| formula | symmetry | case | functional | remark | static dielectric constant | experiment |
|---|---|---|---|---|---|---|
| Ca1 O2 Sr1 | P4/mmm, No. 123 | - | GGA-PBEsol | - | 30.1 | - |
| Ba1 O5 Tm2 Zn1 | Pnma, No. 62 | - | HSEsol | - | 17.6 | static permittivity = 16.1 (at 9.9 GHz) |
| S2 Sn1 Sr1 | P2₁/m, No. 11 | - | GGA-PBEsol | doubtful | 41.2 | - |
| Ruddlesden-Popper Ba₂ZrO₄ | - | - | SOGGA | - | 46.7 | - |
| Ba2 O7 Sn2 Sr1 | I4/mmm, No. 139 | - | r²SCAN | - | 24.1 | - |
| In2 O3 | R3̄, No. 148 | +1.5% [112̄0]/[11̄00] shear strain | GGA-PBEsol | doubtful | 12.1 | - |
| RbCrCl3 | P-1 | - | r²SCAN+U+rVV10 and HSE06 | - | 6.8 | - |
| Au2 Ba1 Se4 Si1 | I222, No. 23 | - | r²SCAN and r²SCAN+rVV10 | - | 12.6 | - |
| Li4 O6 Sn1 Ti1 | C2/m, No. 12 | - | r²SCAN+D3(BJ)-ATM | - | 18.0 | - |
| minrecordite CaZnC₂O₆ | - | - | GGA-PBEsol | - | 9.9 | - |
| La4 O22 Si4 Ti5 | C2/m, No. 12 | - | r²SCAN+U and PBEsol+U | - | 23.5 | - |
| InAl3Ga2N6 | Cm | -3% biaxial strain in the (001) plane | GGA-PBEsol | - | 9.5 | - |